Computed values

| formula | symmetry | case | theory | result |
|---|---|---|---|---|
| Pmmn Ag3Sn(001) on Fm-3m HoTe(100) | - | - | r²SCAN+rVV10 | work of separation 1.22 J/m²; shortest distance across 3.01 Å; contact potential 1.10 eV |
| C16H11FeNO5S2 | P-1 | - | r²SCAN+rVV10 | mean Bader charge (N) -1.30 e; mean Bader charge (H) 0.08 e; mean Bader charge (Fe) 0.85 e; mean Bader charge (C) 0.32 e; mean Bader charge (O) -1.19 e; mean Bader charge (S) 0.18 e |
| Ca3PdAg2 | P4/mmm | - | DFT (r2SCAN) | colour CIELAB (L*) 87; colour CIELAB (a*) -1; colour CIELAB (b*) 13; colour CIELAB (C*) 13 |
| BiTaO4 | Cm | - | DFT (r2SCAN) | lowest optical phonon at the zone centre (negative if imaginary) 89.78 cm⁻¹; mean electronic relative permittivity 4.778; long-wavelength refractive index (mean over directions) 2.186 |
| C13H15NO6 | P-1 | - | hybrid DFT (HSE06) | computed band gap 3.70 eV |
| (10-11) ordered ScSe0.5S0.5 surface | R3m | top layer S, then Sc | DFT (r2SCAN) | work function 4.08 eV |
| diamond cubic Si | Fd-3m | As on Si's site next to Ge on Si's site | DFT (r2SCAN) | lowest energy found relative to the nearest pair (charge +1, 3.85 Å apart) 0.00 eV; lowest energy found relative to the nearest pair (charge +1, 4.52 Å apart) 0.01 eV; lowest energy found relative to the nearest pair (charge +1, 5.45 Å apart) 0.00 eV |
| Cmc21 Si2N2O(110) on Pca21 ZrO2(100) | - | - | r²SCAN+rVV10 | work of separation 2.68 J/m²; shortest distance across 1.66 Å; interface dipole 0.663 eV |